Simulation summary

Hf4Al3C6 (P63/mmc)
functional: r2SCAN
ε_2^inter(3 eV): 9.3
ε_2^inter(5 eV): 8.7

Zr4InBiN2 (P-6m2)
functional: r2SCAN
ε_2^inter(0.5 eV): 64
ε_2^inter(0.75 eV): 37
ε_2^inter(1 eV): 30
ε_2^inter(1.25 eV): 26
ε_2^inter(1.5 eV): 24
ε_2^inter(2 eV): 26

Al9Pt3Sr2 (Cmcm, #63)
functional: r2SCAN
ε_2^inter(3 eV): 22
ε_2^inter(5 eV): 6.9

ScNi12B6 (R-3m)
functional: r2SCAN
ε_2^inter(3 eV): 10
ε_2^inter(5 eV): 8.8

iron diantimonide (FeSb2) (I4/mcm, #140)
functional: r2SCAN
ε_2^inter(0.5 eV): 72
ε_2^inter(0.75 eV): 71
ε_2^inter(1 eV): 49
ε_2^inter(1.25 eV): 38
ε_2^inter(1.5 eV): 33
ε_2^inter(2 eV): 34

NbAg2Zn3 (P4/mmm)
functional: r2SCAN
ε_2^inter(3 eV): 16
ε_2^inter(5 eV): 7.1

B2 RuPu
functional: r2SCAN
ε_2^inter(0.5 eV): 45
ε_2^inter(0.75 eV): 40
ε_2^inter(1 eV): 70
ε_2^inter(1.25 eV): 48
ε_2^inter(1.5 eV): 37
ε_2^inter(2 eV): 21

NbTiCu6Te8 (P-4m2, #115)
functional: r2SCAN+rVV10
ε_2^inter(3 eV): 9.5
ε_2^inter(5 eV): 9.4